CaTi2WO8 (C2/m); r2SCAN meta-GGA; C46 1.2 GPa
Sc2Ni3IrGe4 (P-4m2); r2SCAN meta-GGA; per-atom electron population of the occupied Ge(4s) states 1.4; occupied Ge 4s band center relative to the Fermi level -9.65 eV; per-atom electron population of the occupied Ge(4p) states 3.1; occupied Ge 4p band center relative to the Fermi level -4.13 eV
zinc-blende gallium monoarsenide, I incorporated on the As sublattice (IAs), in the growth limit that most favours this defect; r2SCAN with HSE06 band edges; defect formation energy with EF halfway between the VBM and CBM 2.01 eV
RhPt5 (Cmmm); r2SCAN meta-GGA; computed band-gap energy 0.00 eV
MnGa2Se2S2 (P1); r2SCAN meta-GGA; vibrational Helmholtz energy A_vib at 50 K 35 meV per atom; vibrational Helmholtz energy A_vib at 100 K 31 meV per atom; vibrational Helmholtz energy A_vib at 200 K 12 meV per atom; vibrational Helmholtz energy A_vib at 298 K -17 meV per atom; vibrational Helmholtz energy A_vib at 600 K -147 meV per atom; vibrational Helmholtz energy A_vib at 1000 K -378 meV per atom
Zn2SnSiN4 (Pmn21), at a temperature of 600 K; r2SCAN meta-GGA; lattice thermal conductivity along the a axis within a single 100 nm grain 7.7 W/m-K; intragranular κ_lat along the b axis (grain size 100 nm) 5.9 W/m-K; lattice thermal conductivity along the c axis within a single 100 nm grain 7.8 W/m-K
NbSBr (F-43m); r2SCAN meta-GGA; effective DOS Nv (T = 300 K) 8.5e+20 per cm³; energy offset ΔE to the next same-spin valence band 0.03 eV; energy separation between the spin-up and spin-down valence-band maxima 0.36 eV
Hf2Pt2S3Se5 (P3m1), +2% strain along [1-100], no Poisson relaxation; PET-MAD-S 1.6+D3(BJ) (machine-learned potential); elastic strain energy 3.570 meV per atom; axial stress under uniaxial loading (tensile positive) 2.564 GPa
SmTeF (P4/nmm); SevenNet-l3i5 (machine-learned potential); single-crystal elastic constant C44 39.74 GPa; ν_VRH 0.317; polycrystalline longitudinal elastic wave velocity vl 4.093 km/s; polycrystalline shear wave velocity 2.120 km/s; Debye temperature from elastic constants 251.7 K
Mo(110) on top of TeO2(101); r2SCAN+rVV10 (remark: the interface didn't stay intact; this method failed its lab check); work of separation (WoS) 3.42 J/m2; adhesion work (no more than twice the surface energy of the metal) 3.42 J/m2; contact angle 89 °
BaLaGaO4 (P21/m); r2SCAN meta-GGA; hole effective mass along the b axis 0.83 m_e; hole effective mass at 9° from the a* axis 11 m_e; m* of holes at 9° from the c-axis 48 m_e
La8Bi5As (I-4); r2SCAN+rVV10; La spin moment magnitude (with SOC) 0.20 μ_B; total spin magnetization with SOC 3.92 μB per formula unit